{"compound": "orthorhombic GaCd2AgSe2S2", "space_group": "Fmm2, #42", "method": "r2SCAN+rVV10", "rigidity modulus [GPa]": 16, "E-modulus [GPa]": 45}
{"compound": "monoclinic NbNa5O5", "space_group": "C2/c, #15", "method": "r2SCAN", "rigidity modulus [GPa]": 31.4, "E-modulus [GPa]": 80.5, "Poisson's ratio σ": 0.28, "ρ [g/cm³]": 3.13, "inverse volume compressibility [GPa]": 60.2, "universal anisotropy factor A_U": 1.1}
{"compound": "trigonal Ti4ON", "space_group": "P-3m1, #164", "method": "r2SCAN", "rigidity modulus [GPa]": 121, "E-modulus [GPa]": 302}
{"compound": "RhVSe4", "space_group": "Cm", "method": "r2SCAN+rVV10", "rigidity modulus [GPa]": 24.3, "E-modulus [GPa]": 61.8, "Poisson's ratio σ": 0.27, "ρ [g/cm³]": 6.42, "inverse volume compressibility [GPa]": 33.4, "universal anisotropy factor A_U": 4.6}
{"compound": "monoclinic InSbO4", "space_group": "P21/c, #14", "method": "r2SCAN", "rigidity modulus [GPa]": 90.7, "E-modulus [GPa]": 235, "Poisson's ratio σ": 0.29, "ρ [g/cm³]": 6.81, "inverse volume compressibility [GPa]": 185, "universal anisotropy factor A_U": 1.6, "experiment": "InSbO4 (tetragonal, P42/mnm): density = 6.89 g/cm³ (calculated from lattice parameters)"}
{"compound": "TaNi7P2", "space_group": "I4/mmm", "method": "r2SCAN", "rigidity modulus [GPa]": 67.5, "E-modulus [GPa]": 183, "Poisson's ratio σ": 0.36, "ρ [g/cm³]": 9.16, "inverse volume compressibility [GPa]": 215, "universal anisotropy factor A_U": 0.62}
{"compound": "hexagonal CoZr6Sb2", "space_group": "P-62m, #189", "method": "r2SCAN", "rigidity modulus [GPa]": 70.6, "E-modulus [GPa]": 178, "Poisson's ratio σ": 0.26, "ρ [g/cm³]": 7.38, "inverse volume compressibility [GPa]": 122, "universal anisotropy factor A_U": 0.08}
{"compound": "cubic Al2RhNi", "space_group": "Fm-3m, #225", "method": "PBEsol", "rigidity modulus [GPa]": 42, "E-modulus [GPa]": 118}
{"compound": "monoclinic Ti5NaSe8", "space_group": "C2/m, #12", "method": "r2SCAN", "rigidity modulus [GPa]": 29.6, "E-modulus [GPa]": 74.3, "Poisson's ratio σ": 0.26, "ρ [g/cm³]": 4.95, "inverse volume compressibility [GPa]": 50.3, "universal anisotropy factor A_U": 0.62}
{"compound": "CaBiRh2O6", "space_group": "R3", "method": "r2SCAN", "rigidity modulus [GPa]": 63.4, "E-modulus [GPa]": 167, "Poisson's ratio σ": 0.32, "ρ [g/cm³]": 7.69, "inverse volume compressibility [GPa]": 139, "universal anisotropy factor A_U": 1.2}
{"compound": "tetragonal Al3PdNi2", "space_group": "P4/mmm, #123", "method": "r2SCAN", "rigidity modulus [GPa]": 74.3, "E-modulus [GPa]": 195, "Poisson's ratio σ": 0.31, "ρ [g/cm³]": 6.71, "inverse volume compressibility [GPa]": 175, "universal anisotropy factor A_U": 1.6}
{"compound": "triclinic Al11Mn4", "method": "r2SCAN", "rigidity modulus [GPa]": 78.8, "E-modulus [GPa]": 184, "Poisson's ratio σ": 0.17, "ρ [g/cm³]": 4.02, "inverse volume compressibility [GPa]": 92.1, "universal anisotropy factor A_U": 0.19}
{"compound": "orthorhombic AlIn2PdIr2Zr3", "space_group": "Amm2, #38", "method": "r2SCAN", "rigidity modulus [GPa]": 63.1, "E-modulus [GPa]": 166, "Poisson's ratio σ": 0.31, "ρ [g/cm³]": 10.2, "inverse volume compressibility [GPa]": 144, "universal anisotropy factor A_U": 1.1}
{"compound": "monoclinic Ti4HfN", "space_group": "C2/c, #15", "method": "r2SCAN", "rigidity modulus [GPa]": 74, "E-modulus [GPa]": 189}
{"compound": "WFe5Al4", "space_group": "P4/mmm", "method": "r2SCAN", "rigidity modulus [GPa]": 92.0, "E-modulus [GPa]": 226, "Poisson's ratio σ": 0.23, "ρ [g/cm³]": 7.48, "inverse volume compressibility [GPa]": 138, "universal anisotropy factor A_U": 0.99}
{"compound": "monoclinic Ga4Pt2Sr3", "space_group": "C2/m, #12", "method": "r2SCAN", "rigidity modulus [GPa]": 25.1, "E-modulus [GPa]": 65.5, "Poisson's ratio σ": 0.31, "ρ [g/cm³]": 7.13, "inverse volume compressibility [GPa]": 54.9, "universal anisotropy factor A_U": 0.39}